Calculated properties

## andalusite (Al₂SiO₅)
r²SCAN+rVV10 results
magnetic moment: 0.00 μB per atom

## GdAlCl₆ (C2)
r²SCAN+rVV10 results
magnetic moment: 0.88 μB per atom